At the r2SCAN+D4 level, BiYLi2Te [R-3m] shows a net moment per formula unit of 0.00 μB.

At the r2SCAN level, Al2Pt3Ba [P6/mmm] shows a net moment per formula unit of 0.00 μB.